{"formula": "NaLiCoAlO4", "sg": "Cm", "xc": "PBE", "unit cell volume [Å³]": 145.6, "number of formula units Z": 2}
{"formula": "Hf2ZrSe4Te2", "sg": "P3m1, No. 156", "xc": "r²SCAN+D3(BJ)", "unit-cell volume [Å³]": 242.1, "number of formula units Z": 1}
{"formula": "SnMoS4", "sg": "P-6m2, No. 187", "xc": "PBE+D3(BJ)", "cell volume V [Å³]": 116.6, "number of atoms in the cell": 6}
{"formula": "C6H12S2", "sg": "P-1, No. 2", "xc": "HSE06+D3", "conventional cell volume [Å³]": 408.6, "number of atoms in the cell": 40, "volume per atom [Å³]": 10.21}
{"formula": "Rh3Ru", "sg": "Pm-3m, No. 221", "xc": "PBEsol", "unit cell volume [Å³]": 53.82, "number of atoms in the cell": 4}
{"formula": "Cd2HgF6", "sg": "P-3m1", "xc": "r2SCAN", "unit cell volume [Å³]": 121.9, "number of atoms in the cell": 9}
{"formula": "YRhAu2", "sg": "I4/mmm, No. 139", "xc": "r²SCAN+SOC", "unit-cell volume (8 atoms) [Å³]": 144.5}
{"formula": "Zr4S2Se5Te", "sg": "P3m1, No. 156", "xc": "rev-vdW-DF2", "cell volume [Å³]": 299.8, "number of formula units Z": 1}
{"formula": "La2MnZnAs2O2", "sg": "P-4m2, No. 115", "xc": "r2SCAN", "cell volume (8 atoms) [Å³]": 153.2}
{"formula": "CoWO3(CO3)", "sg": "Pc, No. 7", "xc": "r²SCAN+U+rVV10", "unit-cell volume (36 atoms) [Å³]": 380.5}
{"formula": "Rh3Ni", "sg": "P-6m2, No. 187", "xc": "LDA", "unit-cell volume (4 atoms) [Å³]": 50.39}
{"formula": "Y2AsI2", "sg": "P-3m1, No. 164", "xc": "r²SCAN+rVV10", "conventional cell volume [Å³]": 157.9, "number of formula units Z": 1}
{"formula": "GaSb (gallium(III) antimonide)", "sg": "Fm-3m, No. 225", "xc": "PET-MAD-S 1.6 (machine-learned potential)", "volume of the conventional unit cell [Å³]": 189.1, "number of formula units Z": 4}
{"formula": "GdKSe2", "sg": "R-3m, No. 166", "xc": "r2SCAN", "unit cell volume (hexagonal axes) [Å³]": 355.9, "number of atoms in the cell": 12, "volume per atom [Å³]": 29.66}
{"formula": "WCo3Si4", "sg": "R3, No. 146", "xc": "HISS", "unit-cell volume (hexagonal axes) [Å³]": 278.0, "number of formula units Z": 3}
{"formula": "tetragonal diplatinum silicide", "xc": "r²SCAN+rVV10", "volume of the unit cell [Å³]": 91.80, "number of atoms in the cell": 6, "volume per atom [Å³]": 15.30}